DFT results

Crystal, Space group, Case, Method, Absolute Seebeck coefficient S(T = 900 K) at doping level N = 1e+18 cm⁻³ [μV K⁻¹], Absolute Seebeck coefficient S(T = 900 K) at doping level N = 1e+19 cm⁻³ [μV K⁻¹], Absolute Seebeck coefficient S(T = 900 K) at doping level N = 1e+20 cm⁻³ [μV K⁻¹], Absolute Seebeck coefficient S(T = 900 K) at doping level N = 1e+21 cm⁻³ [μV K⁻¹]
monoclinic Ag₂HgGeTeS₃, Cm, holes, HSE06 + spin-orbit coupling, 301, 503, 313, 124
trigonal K₃ScV₂O₈, P-3m1, holes, r2SCAN + spin-orbit coupling, 852, 653, 455, 257